cubic InAgLi2 (space group F-43m) | r2SCAN | superconducting gap Δ 0.034 meV | London magnetic penetration depth 31 nm | coherence length ξ 4800 nm | Sommerfeld constant γ including the electron-phonon factor (1 + λ) 4.1 mJ/(K² mol of formula units) | DOS at E_F summed over both spin channels 0.31 per eV per atom | unscreened plasma frequency 7.5 eV
orthorhombic PtLaGe2 (space group Cmcm) | PBEsol + spin-orbit coupling | superconducting gap Δ 0.13 meV | London magnetic penetration depth 61 nm | coherence length ξ 630 nm | Sommerfeld constant γ including the electron-phonon factor (1 + λ) 5.1 mJ/(K² mol of formula units) | DOS at E_F summed over both spin channels 0.36 per eV per atom | unscreened plasma frequency 4.0 eV
tetragonal Hf3Ge2 (space group P4/mbm) | PBEsol + spin-orbit coupling | superconducting gap Δ 0.035 meV | London magnetic penetration depth 68 nm | coherence length ξ 1500 nm | Sommerfeld constant γ including the electron-phonon factor (1 + λ) 12 mJ/(K² mol of formula units) | DOS at E_F summed over both spin channels 0.71 per eV per atom | unscreened plasma frequency 3.4 eV
tetragonal IrZr2Si2 (space group P4/mbm) | PBEsol + spin-orbit coupling | superconducting gap Δ 0.022 meV | London magnetic penetration depth 100 nm | coherence length ξ 1700 nm | Sommerfeld constant γ including the electron-phonon factor (1 + λ) 8.5 mJ/(K² mol of formula units) | DOS at E_F summed over both spin channels 0.53 per eV per atom | unscreened plasma frequency 2.2 eV
hexagonal Ga3Zr5O (space group P63/mcm) | r2SCAN | superconducting gap Δ 0.92 meV | relative variation of the superconducting energy gap Δ 40 % | London magnetic penetration depth 110 nm | coherence length ξ 32 nm | Sommerfeld constant γ including the electron-phonon factor (1 + λ) 24 mJ/(K² mol of formula units) | DOS at E_F summed over both spin channels 0.62 per eV per atom
cubic SnNi4Sc (space group F-43m) | PBEsol + spin-orbit coupling | superconducting gap Δ 0.029 meV | London magnetic penetration depth 82 nm | coherence length ξ 1300 nm | Sommerfeld constant γ including the electron-phonon factor (1 + λ) 13 mJ/(K² mol of formula units) | DOS at E_F summed over both spin channels 0.65 per eV per atom | unscreened plasma frequency 2.8 eV
YHfPd4Al2 (space group P-6m2) | r2SCAN | superconducting gap Δ 0.034 meV | London magnetic penetration depth 49 nm | coherence length ξ 2300 nm | Sommerfeld constant γ including the electron-phonon factor (1 + λ) 15 mJ/(K² mol of formula units) | DOS at E_F summed over both spin channels 0.56 per eV per atom | unscreened plasma frequency 4.7 eV
cubic TiAu3Te4 (space group P-43m) | r2SCAN | superconducting gap Δ 0.31 meV | relative variation of the superconducting energy gap Δ 29 % | London magnetic penetration depth 110 nm | coherence length ξ 120 nm | Sommerfeld constant γ including the electron-phonon factor (1 + λ) 24 mJ/(K² mol of formula units) | DOS at E_F summed over both spin channels 0.72 per eV per atom